Computed values

Ba6 O1 Si2 (P21/c) | r2SCAN | n(Ba 5p) per atom summed over filled states: 5.9 | occupied Ba 5p band center relative to the valence band maximum: -14.38 eV | n(Si 3p) per atom summed over filled states: 4.2 | occupied Si 3p band center relative to the valence band maximum: -1.31 eV | n(O 2p) per atom summed over filled states: 5.3 | occupied O 2p band center relative to the valence band maximum: -4.00 eV